{"formula": "Ba2ErSbO6", "sg": "Fm-3m", "xc": "hybrid DFT (HSE06)", "unit-cell volume (40 atoms) [Å³]": 588.4}
{"formula": "B11 TiAg", "xc": "DFT (PBEsol)", "unit-cell volume [Å³]": 66.44, "number of formula units Z": 2}
{"formula": "Ba3P14", "sg": "P-4m2", "xc": "r2SCAN+rVV10", "unit-cell volume [Å³]": 448.1, "number of formula units Z": 1}
{"formula": "Li", "sg": "Fm-3m", "xc": "DFT (PBE)", "unit-cell volume [Å³]": 81.02, "number of atoms in the cell": 4}
{"formula": "Ni4SiGe3", "sg": "Pm", "xc": "DFT (PBEsol)", "unit-cell volume [Å³]": 102.2, "number of formula units Z": 1, "volume per atom [Å³]": 12.77}
{"formula": "CrReS6", "sg": "P4/m", "xc": "DFT (r2SCAN)", "unit-cell volume (8 atoms) [Å³]": 154.7}
{"formula": "Y2ZrAs3", "sg": "I4/mmm", "xc": "DFT (r2SCAN)", "unit-cell volume (Z = 2) [Å³]": 276.0}
{"formula": "Ti5C2N3", "sg": "P-6m2", "xc": "hybrid DFT (HSE06)", "unit-cell volume [Å³]": 99.61, "number of atoms in the cell": 10}
{"formula": "YNi3Al2", "sg": "Cmmm", "xc": "PET-OMat-S (machine-learned potential)", "unit-cell volume (Z = 2) [Å³]": 179.3}
{"formula": "V36CrRh17C18", "sg": "P-6m2", "xc": "DFT (r2SCAN)", "unit-cell volume [Å³]": 818.6, "number of atoms in the cell": 72}
{"formula": "Ca2Pt3Ga", "sg": "R-3m", "xc": "DFT (r2SCAN)", "unit-cell volume (hexagonal axes, Z = 3) [Å³]": 333.0}
{"formula": "Zr4PdAg", "sg": "Cmmm", "xc": "DFT (LDA)", "unit-cell volume [Å³]": 233.9, "number of formula units Z": 2}
{"formula": "SnTaO3N", "sg": "Cm", "xc": "DFT (r2SCAN)", "unit-cell volume (12 atoms) [Å³]": 144.0}
{"formula": "NaTiO(BO3)", "sg": "Pnma", "xc": "DFT (r2SCAN)", "unit-cell volume [Å³]": 303.8, "number of formula units Z": 4}
{"formula": "Ce4Mg7Ge6", "sg": "C2/m", "xc": "DFT (r2SCAN)", "unit-cell volume (Z = 2) [Å³]": 791.9}
{"formula": "V2SSe2Te", "sg": "P3m1", "xc": "r2SCAN+D3(BJ)", "unit-cell volume [Å³]": 127.2, "number of formula units Z": 1}